## CdInGaSnAs4 (I-4, No. 82)
DFT-LDA results
unit-cell volume: 413.0 Å³
number of formula units Z: 2

## TiNi4 (R-3m)
DFT (PBEsol) results
conventional cell volume (hexagonal axes, 15 atoms): 169.8 Å³

## Bi4SSe5 (C2/m, No. 12)
DFT-LDA results
unit cell volume: 535.9 Å³
number of formula units Z: 2
volume per atom: 26.79 Å³

## Ag2CuAl2 (R-3m, No. 166)
PET-OMat-S (machine-learned potential) results
unit cell volume (hexagonal axes, 15 atoms): 236.6 Å³
volume per atom: 15.77 Å³

## Ga2AlAsSe3 (Cm)
DFT (r2SCAN) results
unit cell volume: 344.0 Å³
number of formula units Z: 2

## alpha-MnMoO4 (C2/m)
vdW-DF-cx results
volume of the conventional unit cell: 667.7 Å³
number of formula units Z: 8

## K3PuV2O8 (C2/m, No. 12)
r²SCAN+U results
unit cell volume: 470.7 Å³
number of formula units Z: 2

## In2GaP2As (Imm2, No. 44)
MACE-MPA-0 (machine-learned potential) results
volume of the unit cell: 307.6 Å³
number of atoms in the cell: 12

## InSnSbO6 (P312, No. 149)
DFT (r2SCAN) results
volume of the unit cell (9 atoms): 110.1 Å³
volume per atom: 12.23 Å³

## CaGa4O7 (C2/c, No. 15)
GFN1-xTB (tight binding) results
unit cell volume (Z = 4): 636.3 Å³

## Sc2NbGa3 (Cmmm, No. 65)
DFT (r2SCAN) results
conventional cell volume (12 atoms): 210.8 Å³
volume per atom: 17.57 Å³

## TiPtS2Se2 (P3m1, No. 156)
PBE+D3(BJ) results
unit-cell volume (Z = 1): 120.2 Å³

## ZnCuS2 (P-4m2)
PET-OMAD-S (machine-learned potential) results
unit cell volume (Z = 1): 72.07 Å³

## Bi4GeTe7 (P-3m1, No. 164)
revTPSS results
cell volume V (Z = 1): 401.0 Å³

## Hf5Ga3 (P6_3/mcm, No. 193)
PET-MAD-S 1.6 (machine-learned potential) results
unit-cell volume: 312.8 Å³
number of formula units Z: 2

## ScZr4NbAl2 (I4/mmm, No. 139)
DFT (r2SCAN) results
unit cell volume: 324.3 Å³
number of formula units Z: 2
volume per atom: 20.27 Å³

## WMoO6 (Cmmm, No. 65)
PET-OMat-S (machine-learned potential) results
unit cell volume: 739.7 Å³
number of formula units Z: 6

## LiAg2NbSeS3 (Cm, No. 8)
PET-OMat-S (machine-learned potential) results
unit-cell volume: 455.3 Å³
number of atoms in the cell: 16

## Sc2Ni2Cu (Immm)
r²SCAN+rVV10 results
unit-cell volume (10 atoms): 150.7 Å³

## TaW2Mo (Pmmm, No. 47)
DFT-LDA results
conventional cell volume: 62.54 Å³
number of atoms in the cell: 4
volume per atom: 15.64 Å³

## KNbH3 (Pm-3m, No. 221)
DFT (r2SCAN) results
volume of the unit cell: 61.89 Å³
number of formula units Z: 1
volume per atom: 12.38 Å³

## Rb4HgF6 (R-3c, No. 167)
DFT (r2SCAN) results
volume of the conventional unit cell (hexagonal axes): 1341 Å³
number of formula units Z: 6

## TiTaC2 (I4_1/amd, No. 141)
DFT (r2SCAN) results
unit cell volume (16 atoms): 170.2 Å³

## Nb2Re2S7Te (Pm, No. 6)
MACE-MPA-0+D3(BJ) (machine-learned potential) results
unit cell volume: 226.3 Å³
number of formula units Z: 1